| formula | space group | case | functional | remark | Seebeck coefficient at 300 K (doping 1e+18 per cm³) [μV/K] | Seebeck coefficient at 300 K (doping 1e+19 per cm³) [μV/K] | Seebeck coefficient at 300 K (doping 1e+20 per cm³) [μV/K] | Seebeck coefficient at 300 K (doping 1e+21 per cm³) [μV/K] |
|---|---|---|---|---|---|---|---|---|
| RbVO2(SO4)·3H2O | #4 | positive charge carriers (holes) | r2SCAN with spin–orbit coupling | The holes are so heavy that they may hop rather than move in bands, which the calculation assumes | 799 | 601 | 402 | 202 |